Calculations on Pt3Cu5 intermetallic (R-3m) with HISS yield a unit-cell volume (hexagonal axes, Z = 3) of 319.6 Å³.
With r2SCAN, we obtain for Sr2CmTaO6 (R3) a unit cell volume (hexagonal axes, 30 atoms) of 444.3 Å³.
Calculations on SnNb2C MAX phase with PBEsol yield a volume of the conventional unit cell (Z = 2) of 124.3 Å³ and a volume per atom of 15.53 Å³.
With r2SCAN, we obtain for Au2CuGa (Amm2) a unit cell volume of 123.8 Å³, a number of formula units Z of 2 and a volume per atom of 15.48 Å³.
Calculations on HfTiPd intermetallic (P4/nmm) with vdW-DF3-opt2 yield a unit cell volume of 104.3 Å³ and a number of atoms in the cell of 6.
Calculations on AlInNa2SeS3 (P1) with PBEsol yield a cell volume (8 atoms) of 199.7 Å³ and a volume per atom of 24.96 Å³.
Calculations on LuFeSi (lutetium iron silicide) (Pnma) with PBEsol yield a unit-cell volume of 183.0 Å³ and a number of formula units Z of 4.
Calculations on Cr5Al8 intermetallic (I4/m) with r2SCAN yield a volume of the unit cell of 385.6 Å³ and a number of atoms in the cell of 26.
With PET-OMat-S (machine-learned potential), we obtain for Mg2Cd2S3Se (Pmm2) a conventional cell volume of 203.8 Å³, a number of atoms in the cell of 8 and a volume per atom of 25.48 Å³.
Calculations on K2PdC2 (potassium palladium carbide) (P-3m1) with PET-OMat-S (machine-learned potential) yield a volume of the conventional unit cell of 123.4 Å³ and a number of formula units Z of 1.
With PET-OMat-S (machine-learned potential), we obtain for Sc2Mn3Sn intermetallic (C2/m) a unit cell volume (12 atoms) of 203.0 Å³ and a volume per atom of 16.92 Å³.
Calculations on WNi4 intermetallic (C2/m) with PBEsol yield a unit cell volume (Z = 2) of 117.5 Å³.
With LDA, we obtain for Zr6FeS2 (P-62m) a unit cell volume (Z = 1) of 155.1 Å³.
With r2SCAN, we obtain for Zr3InC2Bi (P2/m) a conventional cell volume of 257.9 Å³ and a number of atoms in the cell of 14.
Calculations on RuNiAgAl2 intermetallic (I4mm) with r2SCAN+rVV10 yield a cell volume V (10 atoms) of 134.7 Å³.
With bond-order (force field), we obtain for zinc-blende CdSe (F-43m) a unit cell volume (8 atoms) of 220.8 Å³.
Calculations on PdAu2In3 intermetallic (P3m1) with PBEsol yield a unit cell volume (Z = 1) of 125.8 Å³ and a volume per atom of 20.96 Å³.
Calculations on HfTi3Zn4 (I4/mmm) with PBEsol yield a volume of the unit cell of 248.3 Å³ and a number of formula units Z of 2.
Calculations on Ba2MnF6 (barium manganese fluoride) (P-3m1) with r2SCAN+U yield a volume of the conventional unit cell (Z = 1) of 135.6 Å³.
Calculations on RbBr (R3m) with PBEsol yield a cell volume V (hexagonal axes) of 481.3 Å³, a number of formula units Z of 6 and a volume per atom of 40.11 Å³.
With r2SCAN+D3(BJ), we obtain for BaLa2Hg3 intermetallic (P4/mmm) a unit cell volume of 185.8 Å³, a number of formula units Z of 1 and a volume per atom of 30.97 Å³.
Calculations on Al2PCl (P-6m2) with rev-vdW-DF2 yield a unit cell volume (8 atoms) of 211.5 Å³.
With r2SCAN, we obtain for Mg2Pd9Sn intermetallic (P4/mmm) a volume of the unit cell of 185.8 Å³ and a number of formula units Z of 1.
With PET-MAD-S 1.6+D3(BJ) (machine-learned potential), we obtain for AgK2Rb2F5 (silver potassium rubidium fluoride) (C2/m) a cell volume (20 atoms) of 376.3 Å³ and a volume per atom of 18.82 Å³.
Calculations on Al3Si4Sb3 (Pca21) with r2SCAN+rVV10 yield a cell volume of 2036 Å³ and a number of formula units Z of 8.
Calculations on CdPbSiTe4 (R3m) with rev-vdW-DF2 yield a unit-cell volume (hexagonal axes, Z = 3) of 631.1 Å³ and a volume per atom of 30.05 Å³.
Calculations on Cd3ZnSe2Te2 (P3m1) with SevenNet-0 (machine-learned potential) yield a unit-cell volume of 251.1 Å³ and a number of atoms in the cell of 8.
With r2SCAN, we obtain for AgSb (silver antimonide) (Fm-3m) a unit-cell volume (Z = 4) of 189.4 Å³.
With SevenNet-l3i5 (machine-learned potential), we obtain for MnCN2 (P-6m2) a unit-cell volume of 94.15 Å³ and a number of formula units Z of 2.
With rev-vdW-DF2, we obtain for AlBP2 (Cmm2) a conventional cell volume of 162.5 Å³ and a number of atoms in the cell of 8.
With PBEsol, we obtain for ZnBa3P2O (P4/mmm) a conventional cell volume (7 atoms) of 211.4 Å³.
Calculations on Mn2CoPdSb2 (manganese cobalt palladium antimonide) (R3m) with PET-OMat-S (machine-learned potential) yield a volume of the conventional unit cell (hexagonal axes, Z = 3) of 327.6 Å³ and a volume per atom of 18.20 Å³.